{"compound": "CdSb2O6", "space_group": "P-31m", "system": "neutral Sb vacancy, 27-atom cell", "method": "r2SCAN", "net μ_spin per cell [Bohr magnetons]": 5, "maximum site-projected spin moment [Bohr magnetons]": 0.641}
{"compound": "ZnMnAsO", "space_group": "P4/nmm", "system": "neutral O interstitial, 32-atom cell", "method": "r2SCAN+rVV10", "remark": "doubtful", "net μ_spin per cell [Bohr magnetons]": 1.223}
{"compound": "spinel In2CdO4", "system": "magnesium atom occupying an indium lattice site (Mg_In), 6.25% Mg substitution", "method": "PBEsol", "net μ_spin per cell [Bohr magnetons]": 0.998, "maximum site-projected spin moment [Bohr magnetons]": 0.063}
{"compound": "zinc blende ZnTe", "system": "hafnium atom occupying a zinc lattice site (Hf_Zn), 25% Hf substitution", "method": "LDA", "remark": "doubtful: the moment doesn't fit the electron count, so bands are partly filled on this k-mesh", "net μ_spin per cell [Bohr magnetons]": 0.925, "maximum site-projected spin moment [Bohr magnetons]": 0.551}
{"compound": "monoclinic AlGaInP3", "space_group": "P21, no. 4", "system": "neutral vacant phosphorus site (Vac_P) (next to 1 Al, 2 Ga and 1 In), 24 atoms per supercell", "method": "PBEsol", "remark": "doubtful", "net μ_spin per cell [Bohr magnetons]": 0.218, "maximum site-projected spin moment [Bohr magnetons]": 0.019}
{"compound": "tetragonal MnKF3", "space_group": "I4/mcm, no. 140", "system": "chromium atom occupying a manganese lattice site (Cr_Mn), 1 in every 8 substituted", "method": "r2SCAN", "net μ_spin per cell [Bohr magnetons]": 1, "maximum site-projected spin moment [Bohr magnetons]": 4.383}